Compound  Space group  System  Method  E_vac − E_CBM [eV]  experiment
marcasite-type RuAs2  Pnnm  (110) surface, ending in As over As and 2 Ru, from the bulk band edges  HSE06  4.71  -
(111)-oriented double perovskite Ba2MnWO6 surface  -  top layer half a layer of Mn, then BaO3, from the bulk band edges  HSE06  0.82  -
SrCuO2(O2)  #2  (001) surface, top layer O, then O and SrO, from the bulk band edges  r²SCAN  4.20  -
(100)-oriented Sr4PbSe5 surface  #87  14.7 Å slab  PBEsol  2.38  -
(100)-oriented GaAs surface  #136  17.3 Å slab  r2SCAN+D3(BJ)  3.94  GaAs (F-43m): surface electron affinity 4 eV (single crystal, (100) face, photoemission yield spectroscopy)
TaRhSn  F-43m  (331) surface, ending in Sn over Rh, from the bulk band edges  HSE06  3.32  -
Cs2CeI6  Fm-3m  (111) surface, 13.6 Å film  PBEsol  4.93  -
CrAlF6  R-3  (11-20) surface, 12.4 Å film  PBEsol  6.47  -
(11-20)-oriented K3(CO3)F surface  #167  top layer 2 K, then O, from the bulk band edges  r²SCAN  -0.91  -
Rb2VO(P2O7)  #19  (110) surface, top layer O, then RbO, from the bulk band edges  HSE06  2.01  -
CaCuAs  P63/mmc  (10-11) surface, ending in half a plane of Ca over Cu, from the bulk band edges  HSE06  1.91  -
(100)-oriented Ca4PbTe5 surface  #139  4.5 Å slab  PBEsol  3.03  -